Calculated properties

We ran r²SCAN+U on columbite-type NiV2O6 and found that its Gibbs free energy of OH adsorption is 2.25 eV, its overpotential for the oxygen evolution reaction (OER) is 1.02 V and its ΔG_O* − ΔG_OH* is 2.11 eV.